Simulation summary

Fe2PbSb3O8 (Ama2) | PBE+U | cell volume V 921.2 Å³ | number of formula units Z 4
Na3As-type sodium antimonide | DFT-PBEsol | conventional cell volume 230.7 Å³ | number of formula units Z 2 | volume per atom 28.84 Å³
shandite Rh3Sn2S2 | DFT-r2SCAN | cell volume (hexagonal axes) 373.4 Å³ | number of atoms in the cell 21 | volume per atom 17.78 Å³
ytterbium arsenide (Fm-3m) | DFT-r2SCAN | conventional cell volume (Z = 4) 195.0 Å³
Pd3Mg7 (Im-3m) | DFT-PBEsol | unit cell volume 788.4 Å³ | number of atoms in the cell 40
Ti2RhC (P63/mmc) | DFT-r2SCAN | unit cell volume (Z = 2) 101.2 Å³
Al2O3 (R-3) | rigid-ion Morse (force field) | cell volume V (hexagonal axes) 258.8 Å³ | number of formula units Z 6 | volume per atom 8.627 Å³
Sc5CoGa4 (P4/mmm) | DFT-r2SCAN | cell volume V 180.5 Å³ | number of atoms in the cell 10
Ti4CuInC2 (P-6m2) | DFT-PBEsol | conventional cell volume (Z = 1) 109.2 Å³
CuSc3O5 (Pbam) | r2SCAN+U | cell volume 430.9 Å³ | number of atoms in the cell 36
Hf6C5 (P-3m1) | DFT-r2SCAN | unit-cell volume (Z = 1) 149.4 Å³
Ti3Pt4Si4 (Immm) | DFT-PBEsol | unit cell volume 329.0 Å³ | number of formula units Z 2 | volume per atom 14.95 Å³